Computed values

non-crystalline Se<sub>0.43</sub>As<sub>0.32</sub>Ge<sub>0.25</sub>
functional: r²SCAN
remark: a learned potential made the glass
low-frequency dielectric constant: 11.8

F-43m GaN(100)/F-43m SiC(100) heterostructure, fit 2
functional: r²SCAN+rVV10 with dielectric-dependent hybrid r²SCAN band edges
remark: this method missed its lab check
CBO (film relative to the substrate): 0.41 eV
observed: the interface of SiC with GaN: conduction band offset 0.62 eV (in size, on 6H-SiC, type-II)

scandium iridium gold carbide (Sc<sub>2</sub>IrAuC) (P4/mmm, tetragonal)
functional: HSE06
calculated VBM–CBM gap: 0.00 eV

Cu<sub>2</sub>BeSiS<sub>3</sub>Se (Cm, monoclinic)
functional: r²SCAN
effective mass of electrons: 0.42 mₑ

Tl<sub>2</sub>VIBr<sub>5</sub> (Imm2, orthorhombic)
functional: r²SCAN+U+rVV10
effective mass of electrons: 1.80 mₑ

hexagonal La2O3 (P-3m1), Ge on La's site next to N on O's site
functional: PBE0
remark: Ge_La–N_O(+5) may not be converged
metastable (5+/4+) defect level above the top of the valence band: 1.92 eV

InGeSbS (P3m1, trigonal), on the lattice of InGeAsS
functional: mBEEF
calculated VBM–CBM gap: 0.54 eV

Nb<sub>2</sub>Ga<sub>3</sub> intermetallic (P-1, triclinic)
functional: PET-MAD-S 1.6 (machine-learned potential)
cell volume per atom: 16.5 Å³/atom

magnesium zinc sulfide (MgZnS<sub>2</sub>) (P-4m2, tetragonal), v<sub>S</sub>
functional: r²SCAN with HSE06 band edges
remark: further charges may be stable
zero-phonon energy for hole capture at a centre of charge 0: 1.97 eV
Franck-Condon shift d<sub>FC</sub> for capture of a hole by a center of charge 0: 1.25 eV
⟨ħω⟩ (h⁺ capture, initial q = 0): 20 meV
lower limit of the Huang-Rhys parameter for hole capture at q = 0: 61.0
classical energy barrier for hole capture by multiphonon emission at charge 0: 0.10 eV
free-to-bound emission peak (radiative hole capture, initial q = 0): 0.72 eV

potassium platinum plutonium oxide (K<sub>2</sub>Pt<sub>3</sub>PuO<sub>12</sub>) (R-3m, rhombohedral)
functional: r²SCAN
saturation magnetisation μ_0M_s: 0.087 T
spin polarization of the density of states at the Fermi level: -83 %

barium platinum oxide (Ba<sub>3</sub>PtO<sub>6</sub>) (C2/m, monoclinic)
functional: r²SCAN
ρλ product along the least favorable axis: 110 ×10⁻¹⁶ Ω m²
transport spin polarisation: -100 %

UCo<sub>4</sub>Sn intermetallic (F-43m, cubic)
functional: OFR2
density of states N(E) averaged over approximately E<sub>F</sub> ± 0.4 eV: 1.302 states/eV per atom

CrAlH6 (R-3)
functional: HSE12s
elastic tensor component C<sub>33</sub>: 101.0 GPa
elastic tensor component C<sub>44</sub>: 51.23 GPa
maximum site-projected spin moment: 2.460 μ_B
Hill-averaged Poisson ratio: 0.025
longitudinal sound speed in the polycrystalline material: 6.110 km s⁻¹
isotropic aggregate V<sub>S</sub>: 4.265 km s⁻¹

lithium nickel oxide (Li<sub>2</sub>NiO<sub>3</sub>) (C2/m, monoclinic)
functional: r²SCAN+U
Pugh ratio (K/G): 1.45
compressional wave velocity: 7.77 km s⁻¹
transverse wave speed c<sub>T</sub>: 4.66 km s⁻¹
Debye velocity: 5.15 km s⁻¹
Debye temperature θ<sub>D</sub>: 771 K
minimum lattice thermal conductivity κ<sub>min</sub>: 2.4 W m-1 K-1

calcium platinum zinc silicide (Ca<sub>2</sub>Pt<sub>3</sub>ZnSi<sub>4</sub>) (P-4m2, tetragonal)
functional: PBEsol+SOC
critical temperature for superconductivity with Coulomb parameter μ* = 0.10: 1.9 K
critical temperature for superconductivity with Coulomb parameter μ* = 0.16: 0.65 K

Bi<sub>2</sub>OSe<sub>2</sub> (P4/nmm, tetragonal), hole carriers
functional: HSE06+SOC
(PF/τ)_max (300 K, abs(S) ≥ 100 μV/K): 13 ×10¹⁰ W/(m K² s)
(PF/τ)_max (600 K, abs(S) ≥ 100 μV/K): 25 ×10¹⁰ W/(m K² s)

Hf<sub>4</sub>GeC<sub>2</sub>S (P-6m2, hexagonal)
functional: r²SCAN
remark: metallic, and in good metals electrons carry most of the heat
electronic part of the thermal conductivity at room temperature derived from the electrical resistivity via the W–F law: 18 W m-1 K-1
Pugh ratio (K/G): 1.45
compressional wave velocity: 5.37 km s⁻¹
transverse wave speed c<sub>T</sub>: 3.22 km s⁻¹
Debye velocity: 3.56 km s⁻¹
Debye temperature θ<sub>D</sub>: 426 K
minimum lattice thermal conductivity κ<sub>min</sub>: 1.1 W m-1 K-1

Rh<sub>4</sub>Pb<sub>5</sub> intermetallic (Fmmm, orthorhombic)
functional: r²SCAN
bare Drude plasma energy: 2.95 eV
smallest principal Drude plasma energy ħω_p: 2.40 eV
lowest-energy plasmon: 13.08 eV
plasmonic FOM (−Re ε/Im ε) at 633 nm: 0.21
solar absorptivity of the opaque material: 39 %
daylight transmittance of a 10 nm film: 23 %

K<sub>2</sub>SrCdBiSb (Pmc2<sub>1</sub>, orthorhombic)
functional: r²SCAN+rVV10
effective mass of electrons: 0.09 mₑ

P-4m2 InGaP<sub>2</sub>(112) [zincblende (110)]/Fd-3m Ge(110) heterostructure, fit 2
functional: HSE06
remark: not checked against measurements
VBO (film relative to the substrate): -0.89 eV
CBO (film relative to the substrate): 0.20 eV

Ta<sub>4</sub>Nb<sub>4</sub>HfTiC<sub>10</sub> (P2/m, monoclinic)
functional: TPSS
remark: doubtful: it includes the strain energy of another functional's geometry
excess enthalpy over a mechanical mixture of R-3m Ta<sub>2</sub>Nb<sub>2</sub>TiC<sub>5</sub> and R-3m Ta<sub>2</sub>Nb<sub>2</sub>HfC<sub>5</sub>: 3.441 meV per atom

Ti<sub>6</sub>BTe<sub>2</sub> (P-62m, hexagonal)
functional: r²SCAN
Fermi-level DOS including spin-orbit effects: 1.08 per eV per atom

Zr<sub>4</sub>Nb<sub>4</sub>Ni intermetallic (C2/m, monoclinic)
functional: PBEsol with the coupling to phonons
electronic heat capacity coefficient γ<sub>el</sub>: 63.88 mJ/(mol K²)

Mg4Sb2O9 (P-3c1), Mg vacancy, site 4d at 1/3 2/3 0.31
functional: HSE06
(−/2−) defect level above the top of the valence band: 1.68 eV
(−/2−) defect level below the bottom of the conduction band: 3.15 eV

TiTa<sub>3</sub> intermetallic (P4/mmm, tetragonal), neutral v<sub>Ta</sub> (next to 4 Ta and 4 Ti), 32-atom cell, Ti-rich
functional: HSE06
remark: doubtful: it includes the strain energy of another functional's geometry
defect formation energy: 2.47 eV

tantalum molybdenum oxide (TaMo<sub>2</sub>O<sub>6</sub>) (P4<sub>2</sub>nm, tetragonal), (110) face
functional: r²SCAN+U
remark: with the H2O split
E<sub>ads</sub>(H<sub>2</sub>O) on a metal or metalloid ion: -1.46 eV
E<sub>ads</sub>(CO) − E<sub>ads</sub>(H<sub>2</sub>O) on a metal or metalloid ion: 0.44 eV

InPbI<sub>2</sub>Br (Cm, monoclinic), on the lattice of InSnI2Br
functional: r²SCAN
wavenumber of the lowest-lying optical phonon at the Brillouin zone centre (negative if imaginary): 11.37 cm-1
mean clamped-ion dielectric constant: 5.948
zero-frequency electronic refractive index (directional average): 2.439

non-crystalline Si-B-N (27 at.% B and 13 at.% N, balance Si, 2.103 g/cm3)
functional: r²SCAN+rVV10
remark: a learned potential made the glass
isochoric specific heat capacity from harmonic phonons at 500 K: 0.986 J g⁻¹ K⁻¹
isochoric specific heat capacity from harmonic phonons at 600 K: 1.03 J g⁻¹ K⁻¹

P-3m1 Sb<sub>2</sub>Te(0001)/Fm-3m MgSe(100) interface
functional: r²SCAN+rVV10 with HSE06 band edges
remark: this method failed a lab check: a barrier's change between two metals on one substrate
Schottky barrier height for electrons: 1.55 eV
Schottky barrier height for holes: 0.986 eV

TiPt5 (Cmmm), (100) surface, 5.8 Å film
functional: r²SCAN+SOC
density of states N(E) averaged over approximately E<sub>F</sub> ± 0.2 eV: 0.743 states/eV per atom

Rh2AgSn2 (P4/mbm)
functional: r²SCAN
avg. Bader charge (Rh): -0.68 e
avg. Bader charge (Ag): 0.04 e
avg. Bader charge (Sn): 0.67 e

Fe<sub>2</sub>Ir<sub>9</sub>Ni intermetallic (P4/mmm, tetragonal)
functional: PBEsol+DMFT
maximum PM-phase persistent d-shell moment: 0.690 μ_B
largest equal-time local magnetic moment of any d shell: 1.972 μ_B